We ran rVV10 on CH₄N₂O in P2₁2₁2 and found that its d_max from O to its first coordination shell is 1.273 Å.
We ran r2SCAN+rVV10 on C₁₀H₁₂I₄N₂Pb in P2₁/c and found that its theoretical lowest direct bandgap including spin-orbit interaction is 1.51 eV.
When Ti2VSn in P4/mmm is calculated with DFT (PBEsol), the elastic Debye temperature θD is 393.3 K.
When Cu1 Hf1 S4 Y1 in Imma is calculated with r2SCAN meta-GGA, the average net Bader charge per Y atom is 2.00 e, the average net Bader charge per Cu atom is 0.62 e, the average net Bader charge per Hf atom is 2.23 e and the average net Bader charge per S atom is -1.21 e.
When Be1 P2 Sn1 in I4̄2d (temperature: 300, grain: 20) is calculated with Boltzmann equation in PET-MAD, on a structure that the potential relaxed and DFT didn't, the average lattice thermal conductivity at room temperature from the Boltzmann transport equation with a machine-learned potential is 32.98 W/(m·K), the lattice thermal conductivity along the most conductive direction at room temperature from the Boltzmann transport equation with a machine-learned potential is 34.02 W/(m·K), the lattice contribution to the thermal conductivity at room temperature, minimized over direction (Boltzmann equation, ML interatomic potential) is 30.89 W/(m·K), the lattice thermal conductivity anisotropy ratio κ_max/κ_min at room temperature (BTE, machine-learned potential) is 1.10, the average lattice thermal conductivity without isotope scattering at room temperature from the Boltzmann transport equation with a machine-learned interatomic potential is 38.31 W/(m·K) and the average fractional linewidth Γ/ω at room temperature from the phonon BTE with an ML potential is 0.31 %.
When the (201) Cs1 F1 Mo1 O3 surface in P4̄2₁m is calculated with r2SCAN+rVV10, the surface ionisation energy is 7.25 eV.
We ran r2SCAN+rVV10 on Ag2PS5 in Cm and found that its orbital-resolved DOS at EF for Ag 4d (eV⁻¹ per Ag atom) is 0.28, its orbital-resolved DOS at EF for P 3p (eV⁻¹ per P atom) is 0.016 and its orbital-resolved DOS at EF for S 3p (eV⁻¹ per S atom) is 0.39.
We ran r2SCAN meta-GGA on Cd4In2AsPN8 in Pm and found that its volume per atom is 13.9 Å³/atom.
We ran DFT (PBEsol) on Al1 Co5 in Cmmm and found that its plasma frequency of the majority-spin carriers is 3.6 eV, its density of states at the Fermi energy in the majority spin channel is 0.24 per eV per atom, its EPC constant λ (majority spin) is 0.12, its majority-spin transport electron-phonon coupling constant is 0.13, its ħω_p (minority spin) is 2.6 eV and its minority-spin density of states at the Fermi level is 1.15 per eV per atom.
When As1 Fr1 Ni1 O4 in R3̄ is calculated with r2SCAN+U, the E above hull is 0.0 meV per atom, the ρ is 5.81 g/cm^3 and the formation energy per atom including spin-orbit coupling is -1.629 eV atom⁻¹.
We ran r2SCAN meta-GGA on Ni3RhAl4 in P4/mmm and found that its 1D u_rms(Ni) at 0 K is 0.044 Å, its 1D u_rms(Rh) at 0 K is 0.032 Å and its 1D u_rms(Al) at 0 K is 0.047 Å.
When the (112) surface of YScRh2Te2 in P-4m2 is calculated with HSE06, as a correction to r2SCAN+rVV10 (remark: about 0.3 eV more on a face of like energy), the surface HSE06 ionisation potential (IP) for the lowest-energy facet is 3.48 eV and the surface electron affinity χ calculated with HSE06 is 2.47 eV.
When Ag2 P2 Si1 in I4̄2d is calculated with r2SCAN meta-GGA, the electron DOS effective mass is 0.36 mₑ, the conduction band effective density of states Nc at room temperature is 5.3e+18 cm^-3, the CB1–CB2 separation is 0.91 eV, the hole mass is 0.28 mₑ, the mdh* is 0.29 mₑ and the valence band effective density of states Nv at room temperature is 3.8e+18 cm^-3.
We ran r2SCAN meta-GGA on CaBi6V4O20 in P-1 (remark: has imaginary modes) and found that its softest phonon mode frequency (negative if unstable) is -20 cm⁻¹, its phonon cut-off frequency ν_max is 918 cm⁻¹ and its highest zone-centre LO frequency is 918 cm⁻¹.
When a Mn atom occupying a Mo lattice site (Mn(Mo)) (8-fold site) in Mo4 Ta1 in I4/mmm (1 of 20 replaced) is calculated with DFT-LDA (remark: doubtful: it includes the strain energy of another functional's geometry), the substitution energy is 1.01 eV.
When Hf1 Mg1 O6 W1 in P4₂nm is calculated with r2SCAN meta-GGA (remark: signs depend on the cell's orientation), the piezoelectric matrix element d15 (strain-charge form) is -1.5 pC/N, the piezoelectric matrix element d31 (strain-charge form) is -0.1 pC/N and the piezoelectric matrix element d33 (strain-charge form) is -0.2 pC/N.
We ran r2SCAN meta-GGA on Cu4 Dy1 Mn1 P3 in Pnma and found that its DOS at EF is 0.048 per eV per atom.
We ran r2SCAN meta-GGA on paraelectric BaAl₂O₄ ([0001] axis strained uniaxially by -1.2%) and found that its effective mass of electrons is 0.46 mₑ.
We ran r2SCAN+rVV10 on Ga1 Ni1 Sr2 in R3m (remark: metallic, and in good metals electrons carry most of the heat) and found that its Pugh ratio (K/G) is 4.04, its longitudinal sound velocity is 2.94 km/s, its transverse sound velocity is 1.27 km/s, its Debye sound velocity vD is 1.43 km/s, its θD is 135 K and its κph,min is 0.31 W/(m·K).
When Sr3Cu2Zn2As4 in P-3m1 (+1.2% biaxial strain in the (0001) plane) is calculated with DFT (PBEsol), the density of states within about 0.4 eV of the Fermi energy is 0.072 states/eV per atom, the strain energy per atom is 2.792 meV per atom and the average in-plane stress (tensile positive) is 1.780 GPa.
We ran r2SCAN+rVV10 on amorphous Ge26As15Se59 (remark: a learned potential made the glass; this method failed its lab check; its conductivities tend to be low) and found that its Allen-Feldman thermal conductivity at 600 K is 0.154 W/(m·K).
When Ga1 Hf2 Ni2 Sb1 in I4̄2d is calculated with r2SCAN meta-GGA, the E above hull is 0.0 meV per atom, the cohesion energy is 5.29 eV atom⁻¹, the ρ is 10.43 g/cm^3 and the formation energy per atom including spin-orbit coupling is -0.723 eV atom⁻¹.
We ran r2SCAN+rVV10 on C₃H₃KO₃ in P2₁/c and found that its 3p orbital population per K atom (occupied states) is 6.0, its centre of gravity of the occupied K 3p states with respect to the top of the valence band is -11.37 eV, its 1s orbital population per H atom (occupied states) is 0.6, its centre of gravity of the occupied H 1s states with respect to the top of the valence band is -5.05 eV, its 2p orbital population per C atom (occupied states) is 2.4 and its centre of gravity of the occupied C 2p states with respect to the top of the valence band is -5.46 eV.
When As1 Ba1 Bi1 Ca1 O6 in R3 (using the BaCaBiSbO₆ cell parameters) is calculated with r2SCAN meta-GGA, the low-frequency dielectric constant is 61.0.